trigonal WB3P5 in P3m1 by r2SCAN => ΔHf -0.4 eV per atom
tetragonal RbNiF4 in P4/mbm by r2SCAN+U => ΔHf -2.3 eV per atom